BiNO4 (Aem2), sheet, 1 layer
functional: HSE06+D3
cleavage energy Ecl: 0.18 J/m²

Hf2TiTe6 (C2/m), sheet, 2 layers
functional: rVV10
cleavage energy Ecl: 0.40 J/m²

SbAsO3 (#14), 2D sheet, 3 ML
functional: rVV10
cleavage energy Ecl: 0.46 J/m²

GeBiTe3 (P-31m), sheet, 3 layers
functional: PET-MAD-S 1.6+D3(BJ) (machine-learned potential)
cleavage energy Ecl: 0.31 J/m²

WSTe (Imm2), sheet, 1 layer
functional: r2SCAN+D3(BJ)
cleavage energy Ecl: 0.47 J/m²

SnReS4 (#51), 2D sheet, 2 ML
functional: r2SCAN+rVV10
cleavage energy Ecl: 0.90 J/m²

Ga6Te4SeS (#8), 2D sheet, 1 ML
functional: r2SCAN+D3(BJ)
cleavage energy Ecl: 0.26 J/m²

ordered In0.5Ga0.5S (#186), 2D sheet, 2 ML
functional: r2SCAN+D4
cleavage energy Ecl: 0.24 J/m²

PdSe6I2 (#2), 2D sheet, 3 ML
functional: r2SCAN+D3(BJ)
cleavage energy Ecl: 0.37 J/m²

SrH2S2 (P-3m1), sheet, 4 layers
functional: BEEF-vdW
cleavage energy Ecl: 0.16 J/m²

SiP (R-3m), sheet, 3 layers
functional: rVV10
cleavage energy Ecl: 0.39 J/m²

TeSe2 (#5), 2D sheet, 5 ML
functional: HSE06+D3
cleavage energy Ecl: 0.25 J/m²

TaSn2S4Se2 (#12), 2D sheet, 2 ML
functional: r2SCAN+D3(BJ)
cleavage energy Ecl: 0.32 J/m²

HfW2O8 (P-3m1), sheet, 1 layer
functional: r2SCAN+D3(BJ)
cleavage energy Ecl: 0.54 J/m²

ordered Hf0.5Zr0.5STe (#10), 2D sheet, 3 ML
functional: r2SCAN+rVV10
cleavage energy Ecl: 0.32 J/m²